Calculated properties

Ca2MnPt3Si4 (P-4m2) by r²SCAN -> E_hull 0.0 meV per atom, cohesive energy Ec 5.21 eV atom⁻¹, DOS(EF) 0.44 per eV per atom, bare linear specific-heat coefficient γb 10.4 mJ/(mol K²), density 7.98 g cm⁻³, formation energy with SOC -0.896 eV atom⁻¹
Sc3Ti (Pmm2) by r²SCAN -> E_hull 83 meV per atom, cohesive energy Ec 4.11 eV atom⁻¹, DOS(EF) 1.04 per eV per atom, bare linear specific-heat coefficient γb 9.80 mJ/(mol K²), density 3.29 g cm⁻³
Zr2Co3Ga (P63/mmc) by r²SCAN -> E_hull 44 meV per atom, cohesive energy Ec 5.08 eV atom⁻¹, DOS(EF) 0.49 per eV per atom, bare linear specific-heat coefficient γb 6.90 mJ/(mol K²), density 8.08 g cm⁻³
Ga2GePt3 (P21/m) by r²SCAN -> E_hull 77 meV per atom, cohesive energy Ec 5.00 eV atom⁻¹, DOS(EF) 0.25 per eV per atom, bare linear specific-heat coefficient γb 3.54 mJ/(mol K²), density 13.75 g cm⁻³, formation energy with SOC -0.536 eV atom⁻¹
F5Pt (P21/c) by r2SCAN+rVV10 -> E_hull 5 meV per atom, cohesive energy Ec 3.09 eV atom⁻¹, DOS(EF) 0.45 per eV per atom, bare linear specific-heat coefficient γb 6.42 mJ/(mol K²), density 6.41 g cm⁻³, formation energy with SOC -1.371 eV atom⁻¹
Fe3Ni6Zn (P21/m) by r²SCAN -> E_hull 34 meV per atom, cohesive energy Ec 4.45 eV atom⁻¹, DOS(EF) 0.59 per eV per atom, bare linear specific-heat coefficient γb 13.9 mJ/(mol K²), density 8.72 g cm⁻³
Ag2O4P (Fddd) by r²SCAN -> E_hull 0.0 meV per atom, cohesive energy Ec 4.26 eV atom⁻¹, DOS(EF) 0.26 per eV per atom, bare linear specific-heat coefficient γb 4.27 mJ/(mol K²), density 5.75 g cm⁻³
AgAl2Ti (P4/mmm) by r²SCAN -> E_hull 53 meV per atom, cohesive energy Ec 3.98 eV atom⁻¹, DOS(EF) 0.45 per eV per atom, bare linear specific-heat coefficient γb 4.24 mJ/(mol K²), density 5.46 g cm⁻³
Zr2Te3 (C2/c) by r2SCAN+rVV10 -> E_hull 91 meV per atom, cohesive energy Ec 4.88 eV atom⁻¹, DOS(EF) 0.55 per eV per atom, bare linear specific-heat coefficient γb 6.50 mJ/(mol K²), density 6.68 g cm⁻³, formation energy with SOC -0.980 eV atom⁻¹
AlGa6Zr (Cmmm) by r²SCAN -> E_hull 146 meV per atom, cohesive energy Ec 3.42 eV atom⁻¹, DOS(EF) 0.34 per eV per atom, bare linear specific-heat coefficient γb 6.40 mJ/(mol K²), density 6.33 g cm⁻³
AgS6Ti3 (P-31c) by r²SCAN -> E_hull 1 meV per atom, cohesive energy Ec 4.82 eV atom⁻¹, DOS(EF) 0.41 per eV per atom, bare linear specific-heat coefficient γb 9.7 mJ/(mol K²), density 3.76 g cm⁻³
Ga3La2Rh4Zn (P-4m2) by r²SCAN -> E_hull 11 meV per atom, cohesive energy Ec 4.80 eV atom⁻¹, DOS(EF) 0.45 per eV per atom, bare linear specific-heat coefficient γb 10.5 mJ/(mol K²), density 8.54 g cm⁻³
CuRuSn4 (I4/mcm) by r²SCAN -> E_hull 50 meV per atom, cohesive energy Ec 3.91 eV atom⁻¹, DOS(EF) 0.44 per eV per atom, bare linear specific-heat coefficient γb 6.24 mJ/(mol K²), density 8.78 g cm⁻³, formation energy with SOC -0.039 eV atom⁻¹
Nb3Co3C (Fd-3m) by r²SCAN -> E_hull 36 meV per atom, cohesive energy Ec 6.12 eV atom⁻¹, DOS(EF) 0.83 per eV per atom, bare linear specific-heat coefficient γb 13.79 mJ/(mol K²), density 8.44 g cm⁻³
Ag3Bi (P63/mmc) by r²SCAN -> E_hull 81 meV per atom, cohesive energy Ec 2.64 eV atom⁻¹, DOS(EF) 0.27 per eV per atom, bare linear specific-heat coefficient γb 2.56 mJ/(mol K²), density 10.76 g cm⁻³, formation energy with SOC 0.096 eV atom⁻¹
NbZr5 (Cmmm) by r²SCAN -> E_hull 103 meV per atom, cohesive energy Ec 5.71 eV atom⁻¹, DOS(EF) 1.53 per eV per atom, bare linear specific-heat coefficient γb 21.66 mJ/(mol K²), density 6.80 g cm⁻³
NbRhIrGa (I-4m2) by r²SCAN -> E_hull 11 meV per atom, cohesive energy Ec 6.12 eV atom⁻¹, DOS(EF) 0.27 per eV per atom, bare linear specific-heat coefficient γb 2.52 mJ/(mol K²), density 12.78 g cm⁻³, formation energy with SOC -0.658 eV atom⁻¹
AuIn5Sr (P4/mmm) by r²SCAN -> E_hull 74 meV per atom, cohesive energy Ec 2.80 eV atom⁻¹, DOS(EF) 0.42 per eV per atom, bare linear specific-heat coefficient γb 6.93 mJ/(mol K²), density 7.82 g cm⁻³, formation energy with SOC -0.354 eV atom⁻¹
Y3Ni7Al2 (R-3m) by r²SCAN -> E_hull 19 meV per atom, cohesive energy Ec 4.83 eV atom⁻¹, DOS(EF) 0.68 per eV per atom, bare linear specific-heat coefficient γb 19.2 mJ/(mol K²), density 6.80 g cm⁻³
MgPtZr (Pnma) by r²SCAN -> E_hull 0.0 meV per atom, cohesive energy Ec 5.22 eV atom⁻¹, DOS(EF) 0.54 per eV per atom, bare linear specific-heat coefficient γb 3.81 mJ/(mol K²), density 8.96 g cm⁻³, formation energy with SOC -0.857 eV atom⁻¹
Cu5Ni6Ta (P2/m) by r²SCAN -> E_hull 79 meV per atom, cohesive energy Ec 4.65 eV atom⁻¹, DOS(EF) 0.42 per eV per atom, bare linear specific-heat coefficient γb 12.0 mJ/(mol K²), density 10.33 g cm⁻³, formation energy with SOC -0.036 eV atom⁻¹
Mn3NNb3 (I41md) by r²SCAN -> E_hull 0.0 meV per atom, cohesive energy Ec 5.31 eV atom⁻¹, DOS(EF) 0.44 per eV per atom, bare linear specific-heat coefficient γb 7.35 mJ/(mol K²), density 7.73 g cm⁻³
ThCr2Si2-type Co2P2Sm by r²SCAN -> E_hull 0.0 meV per atom, DOS(EF) 0.39 per eV per atom, bare linear specific-heat coefficient γb 4.65 mJ/(mol K²), density 7.70 g cm⁻³, non-4f contribution to the total magnetic moment 0.00 μB per formula unit
CsFePuSe3 (Cmcm) by r2SCAN+rVV10 -> E_hull 22 meV per atom, cohesive energy Ec 4.28 eV atom⁻¹, DOS(EF) 0.16 per eV per atom, bare linear specific-heat coefficient γb 2.34 mJ/(mol K²), density 6.13 g cm⁻³, formation energy with SOC -1.353 eV atom⁻¹